{"formula": "Sr4SbAsBr2", "sg": "P2/m", "xc": "r2SCAN with spin–orbit coupling", "r2SCAN band gap with spin-orbit coupling [eV]": 1.26}